DFT results

Q: What does r²SCAN give for BiGa2BO6 (C2/c)?
A: The electron effective mass is 1.90 m_e.